{"formula": "K2CaCeO4", "sg": "P2/m", "xc": "r²SCAN with spin–orbit coupling", "VB spin splitting [meV]": 0.00, "linear-in-k valence-band spin-splitting parameter [eV Å]": 0.00, "conduction-electron spin splitting [meV]": 0.00, "conduction band spin splitting parameter α_c [eV Å]": 0.00}
{"formula": "VO(AsO4)", "sg": "P21/c", "case": "for T = 300 K", "xc": "r²SCAN+rVV10", "cubic force at classical thermal amplitudes (% of harmonic)": 15, "four-phonon scattering as a percentage of all scattering of heat-carrying phonons": 10, "off-diagonal contribution to lattice thermal conductivity in percent": 6}
{"formula": "Dy(HCO2)3", "sg": "R3m", "xc": "HSE06 hybrid DFT", "remark": "4f levels left out", "computed E_g [eV]": 5.86}
{"formula": "Gd2Sc2BI5", "sg": "C2/m", "xc": "r²SCAN+rVV10 shifted to the HSE06 gap", "static refractive index n(0)": 3.84, "electronic contribution to the dielectric constant": 14.7, "refractive index at 589 nm": 2.41, "long-wavelength refractive-index anisotropy": 2.238, "Δn(589 nm)": 0.958, "direct absorption onset at α = 1 μm⁻¹ [eV]": 0.46}